{"compound": "La2AuAg3", "space_group": "Pmm2", "system": "at a pressure of 4 GPa", "method": "DFT-r2SCAN", "distance from lanthanum to the furthest atom in its first coordination sphere [angstrom]": 3.537, "(V − V0)/V0 [%]": -5.997}